Rb3Tl3HgF8 (R-3m); DFT (r2SCAN); volume of the conventional unit cell (hexagonal axes) 1018 Å³; number of formula units Z 3; volume per atom 22.63 Å³